Calculated properties

AgXeF4 (No. 53) by r²SCAN => cell volume (Z = 2) 217.1 Å³, volume per atom 18.09 Å³
CdZnSSe (R3m) by r2SCAN+SOC => cell volume (hexagonal axes) 575.3 Å³, number of atoms in the cell 24, volume per atom 23.97 Å³
ZrRhAs (No. 129) by OFR2 => cell volume 117.9 Å³, number of atoms in the cell 6
Pt2ZnGa2 (No. 164) by PET-OMat-S (machine-learned potential) => cell volume (Z = 1) 83.76 Å³
KNbO3 (potassium niobate) (No. 38) by r²SCAN => cell volume (Z = 2) 130.1 Å³
cubic magnesium stannide by r²SCAN => cell volume (Z = 4) 308.9 Å³
CaCu5-type ThNi5 by PBEsol => cell volume (Z = 1) 80.84 Å³
Mg2CdZnO4 (No. 123) by PBEsol => cell volume (8 atoms) 85.14 Å³, volume per atom 10.64 Å³
Mg4Pt2PdZn (No. 166) by PBEsol => cell volume (hexagonal axes, 24 atoms) 377.2 Å³
Y4Ni3In16 (No. 123) by r²SCAN => cell volume 517.5 Å³, number of atoms in the cell 23
tetragonal Mo5Si3 (I4/mcm) by PET-MAD (a learned potential that was trained on r2SCAN), at its own relaxed structure and not DFT's => cell volume (32 atoms) 456.6 Å³
Ba2AcAu3Si3 (Amm2) by r2SCAN+rVV10 => cell volume 470.2 Å³, number of formula units Z 2, volume per atom 26.12 Å³
L12 TiIr3 (No. 221) by vdW-DF2 => cell volume 62.65 Å³, number of formula units Z 1, volume per atom 15.66 Å³
MgHfCuZn (No. 216) by SevenNet-l3i5 (machine-learned potential) => cell volume (16 atoms) 266.7 Å³
Se5S (No. 5) by r²SCAN => cell volume (Z = 2) 348.4 Å³, volume per atom 29.03 Å³
AlBNP (No. 156) by revPBE => cell volume 47.29 Å³, number of formula units Z 1, volume per atom 11.82 Å³